Calculated properties

r2SCANh predicts that nickel chromium telluride (Ni2Cr3Te6) (#162) has a formation energy of -0.40 eV/atom.